DFT results

[G0W0 from r2SCAN, with the vacuum from r2SCAN] Sr6CdSn(BO3)6(11-20) surface (#148) (remark: about 2.3 eV more on a face of like energy): surface G0W0 electron affinity = -0.49 eV, E_vac − E_VBM (G0W0, lowest-energy surface) = 6.12 eV